Calculated properties

Compound; Space group; Theory; Unit-cell volume (hexagonal axes) [Å³]; Number of formula units Z
Mg₂Se₃S; R-3; SCAN; 775.1; 6